Simulation summary

crystal	space group	method	result
Ba₃Al₂TiB₂O₁₀F₂	Amm2, no. 38	a learned potential, harmonic, on a structure that the potential relaxed and DFT didn't	frequency of the softest zone-centre optic mode with a machine-learning interatomic potential (negative when imaginary) 83 cm^-1; highest zone-centre mode wavenumber from an ML force field neglecting LO/TO splitting 1342 cm^-1; MLIP-predicted frequency of the softest cell-doubling mode (negative for an unstable mode) 43 cm^-1; frequency of the most unstable phonon mode with a machine-learned interatomic potential (negative, or 0 if all modes are stable) 0 cm^-1; phonon ω_max (MLIP) 1391 cm^-1; average vibrational frequency calculated with a machine-learned force field 427 cm^-1
silver gold selenide (AgAu₅Se₃)	Imma, no. 74	PET-MAD, harmonic, on a structure that the potential relaxed and DFT didn't	frequency of the softest zone-centre optic mode with a machine-learning interatomic potential (negative when imaginary) 35 cm^-1; highest zone-centre mode wavenumber from an ML force field neglecting LO/TO splitting 231 cm^-1; MLIP-predicted frequency of the softest cell-doubling mode (negative for an unstable mode) 31 cm^-1; frequency of the most unstable phonon mode with a machine-learned interatomic potential (negative, or 0 if all modes are stable) 0 cm^-1; phonon ω_max (MLIP) 231 cm^-1; average vibrational frequency calculated with a machine-learned force field 112 cm^-1
AgAsS	Pnma, no. 62	a learned potential, harmonic, on a structure that the potential relaxed and DFT didn't	frequency of the softest zone-centre optic mode with a machine-learning interatomic potential (negative when imaginary) -10 cm^-1; highest zone-centre mode wavenumber from an ML force field neglecting LO/TO splitting 416 cm^-1; MLIP-predicted frequency of the softest cell-doubling mode (negative for an unstable mode) -4 cm^-1; frequency of the most unstable phonon mode with a machine-learned interatomic potential (negative, or 0 if all modes are stable) -10 cm^-1; phonon ω_max (MLIP) 421 cm^-1
intermetallic InGaPb₂	P4/nmm, no. 129	a learned potential, harmonic, on a structure that the potential relaxed and DFT didn't	frequency of the softest zone-centre optic mode with a machine-learning interatomic potential (negative when imaginary) 17 cm^-1; highest zone-centre mode wavenumber from an ML force field neglecting LO/TO splitting 120 cm^-1; MLIP-predicted frequency of the softest cell-doubling mode (negative for an unstable mode) 10 cm^-1; frequency of the most unstable phonon mode with a machine-learned interatomic potential (negative, or 0 if all modes are stable) 0 cm^-1; phonon ω_max (MLIP) 137 cm^-1; average vibrational frequency calculated with a machine-learned force field 60 cm^-1